[DFT-r2SCAN] Sr3Ca2Zn2 (C2/m): principal EFG component Vzz at the Ca site = 1.01 ×10²¹ V/m², Ca quadrupolar asymmetry parameter ηQ = 0.25, magnitude of the Ca quadrupole coupling constant = 0.997 MHz, highest-frequency Ca NQR line = 0.212 MHz, principal EFG component Vzz at the Zn site = -2.49 ×10²¹ V/m², Zn quadrupolar asymmetry parameter ηQ = 0.41
[r²SCAN+rVV10] SnCa2Se3 (Immm): principal EFG component Vzz at the Ca site = -0.027 ×10²¹ V/m², Ca quadrupolar asymmetry parameter ηQ = 0.58, magnitude of the Ca quadrupole coupling constant = 0.027 MHz, highest-frequency Ca NQR line = 0.006 MHz, principal EFG component Vzz at the Sn site = -5.47 ×10²¹ V/m², Sn quadrupolar asymmetry parameter ηQ = 0.11